Simulation summary

compound & space group & case & functional & vibrational entropy at 300 K by SCPH in a potential corrected to r2SCAN [J/(mol K)] & temperature from which it is stable by SCPH in a potential corrected to r2SCAN [K] & anharmonicity σ, without zero-point motion, at 300 K by SCPH in a potential corrected to r2SCAN \\
\hline
VCoAs & F-43m & temperature: 300 & self-consistent phonons (a learned potential corrected by r²SCAN, on DFT's structure as the potential relaxed it when warm) & 85.8 & 0.0 & 0.21 \\